Simulation summary

Crystal & Space group & System & Method & Remark & Result \\
\hline
tetragonal zircon BiVO4 & I41/amd & [100] axis strained uniaxially by +0.8% & hybrid DFT (HSE06) & - & lowest zone-center optical phonon frequency (negative if imaginary) 35.13 cm⁻¹ \\
monoclinic Ca1 Cu1 S3 Y1 & C2/m & - & DFT-PBEsol & - & lowest zone-center optical phonon frequency (negative if imaginary) 39.32 cm⁻¹ \\
CaB2S4 & Cccm & - & PET-OMat-S (machine-learned potential) & - & lowest zone-center optical phonon frequency (negative if imaginary) 79.60 cm⁻¹; average lattice thermal conductivity at 300 K 6.611 W/(m·K); directionally averaged lattice thermal conductivity at 300 K without isotope scattering 6.894 W/(m·K) \\
orthorhombic Hf6 In3 Nb2 V1 & Cmmm & - & DFT (r2SCAN) & doubtful & lowest zone-center optical phonon frequency (negative if imaginary) 52.67 cm⁻¹ \\
rhombohedral Ba1 Ga1 & R-3m & +3% strain along [11-20], no Poisson relaxation & PET-OMat-S (machine-learned potential) & - & lowest zone-center optical phonon frequency (negative if imaginary) 21.61 cm⁻¹ \\
Sr2ZnSe2F2 & P-4m2 & on the lattice of Sr2ZnTe2F2 & DFT (LDA) & - & lowest zone-center optical phonon frequency (negative if imaginary) 61.74 cm⁻¹ \\
orthorhombic Cr1 Mo1 Ti1 & Imma & - & DFT (r2SCAN) & - & lowest zone-center optical phonon frequency (negative if imaginary) 168.1 cm⁻¹ \\
orthorhombic Fe1 Pt1 Rh1 V1 & Pmmm & [001] axis strained uniaxially by +1% & PET-OMat-S (machine-learned potential) & - & lowest zone-center optical phonon frequency (negative if imaginary) 97.55 cm⁻¹ \\
cubic Co1 Fe2 Sn1 & F-43m & - & BEEF-vdW & - & lowest zone-center optical phonon frequency (negative if imaginary) 173.2 cm⁻¹ \\
Ca3WO6 & P21/c & - & DFT (r2SCAN) & - & lowest zone-center optical phonon frequency (negative if imaginary) 76.75 cm⁻¹ \\
cubic Co1 Pt3 & Pm-3m & - & PET-OMat-S (machine-learned potential) & - & lowest zone-center optical phonon frequency (negative if imaginary) 106.0 cm⁻¹ \\
Ir2Co4AlGa5 & I4/mmm & - & DFT (r2SCAN) & - & lowest zone-center optical phonon frequency (negative if imaginary) 89.68 cm⁻¹ \\
Ge3SnC4 & Pm & - & hybrid DFT (HSE06) & - & lowest zone-center optical phonon frequency (negative if imaginary) 64.86 cm⁻¹ \\
AgAlSiO4 & I-4 & - & DFT-PBEsol & - & lowest zone-center optical phonon frequency (negative if imaginary) 68.36 cm⁻¹; direction-averaged optical dielectric constant 3.161; average lattice thermal conductivity at 300 K 3.182 W/(m·K); in-plane (⊥ c) lattice thermal conductivity at 300 K 3.279 W/(m·K); lattice thermal conductivity parallel to c (300 K) 2.987 W/(m·K); directionally averaged lattice thermal conductivity at 300 K without isotope scattering 3.187 W/(m·K) \\
Ca4H6BrCl & C2/m & -0.75% biaxial strain in the (010) plane & DFT (r2SCAN) & - & lowest zone-center optical phonon frequency (negative if imaginary) 99.88 cm⁻¹; direction-averaged optical dielectric constant 4.304; static refractive index n(0) averaged over directions 2.075 \\
orthorhombic Pd1 V1 & Pmma & - & hybrid DFT (HSE06) & - & lowest zone-center optical phonon frequency (negative if imaginary) -224.2 cm⁻¹ \\
tetragonal Rh1 Ru1 Sc1 Zr1 & P4mm & - & MACE-MPA-0 (machine-learned potential) & - & lowest zone-center optical phonon frequency (negative if imaginary) 118.6 cm⁻¹ \\
Mn2SnS4 & Cmmm & +2.25% shear strain between [010] and [100] & hybrid DFT (HSE06) & - & lowest zone-center optical phonon frequency (negative if imaginary) 73.36 cm⁻¹ \\
Sn5Ge4Si & Imm2 & +2.25% shear strain between [001] and [100] & DFT-PBEsol & - & lowest zone-center optical phonon frequency (negative if imaginary) 33.97 cm⁻¹ \\
SrPbF6 & R-3m & on the lattice of SrGeF6 & DFT (r2SCAN) & - & lowest zone-center optical phonon frequency (negative if imaginary) -154.4 cm⁻¹ \\
triclinic Au1 Br3 & P-1 & under 1.5 GPa & HSE06+D3 & - & lowest zone-center optical phonon frequency (negative if imaginary) 40.19 cm⁻¹ \\
rhombohedral Co4 P4 S3 Se1 & R3 & (10-10) in-plane biaxial strain of +2.4%, no out-of-plane cell relaxation & DFT-PBEsol & - & lowest zone-center optical phonon frequency (negative if imaginary) 173.5 cm⁻¹ \\
tetragonal Nb1 Pd4 & I4/m & (001) in-plane biaxial strain of -1.5%, no out-of-plane cell relaxation & DFT (r2SCAN) & - & lowest zone-center optical phonon frequency (negative if imaginary) 141.0 cm⁻¹ \\
tetragonal Ag1 Al2 Zr2 & P4/mbm & - & DFT-PBEsol & - & lowest zone-center optical phonon frequency (negative if imaginary) 73.06 cm⁻¹; ab-plane electron-phonon resistivity at 300 K 65.52 μΩ-cm; phonon-limited electrical resistivity ρc at 300 K 32.79 μΩ-cm; electron-phonon mass enhancement parameter λ 0.279; electron mean free path at 300 K 6.493 nm \\